Q: What does a dielectric-dependent hybrid + spin-orbit coupling give for NaTaO3/La0.5Bi0.5AlO3 on NaTaO3(001)?
A: The hole barrier from the first layer into the second layer is -0.388 eV, the computed band gap E$_g$ of the first layer is 4.48 eV and the computed band gap E$_g$ of the second layer is 4.57 eV.

Task: estimate the HSE06 + spin-orbit coupling result for the Al$_{0.625}$Ga$_{0.375}$N/Al$_{0.5}$Ga$_{0.5}$N heterojunction on a (0001) AlN substrate (remark: this method failed a lab check: barrier for holes).
Answer: hole barrier from the first layer into the second layer -0.122 eV

Task: estimate the HSE06 + spin-orbit coupling result for the GaAs/In$_{0.4375}$Al$_{0.5625}$P heterojunction on a (001) GaAs substrate.
Answer: hole barrier from the first layer into the second layer 0.803 eV, computed band gap E$_g$ of the first layer 1.30 eV and computed band gap E$_g$ of the second layer 2.18 eV

Task: estimate the a dielectric-dependent hybrid + spin-orbit coupling result for PbTiO3/CaZrO3 on PbTiO3(001).
Answer: hole barrier from the first layer into the second layer 1.441 eV, computed band gap E$_g$ of the first layer 2.467 eV and computed band gap E$_g$ of the second layer 6.221 eV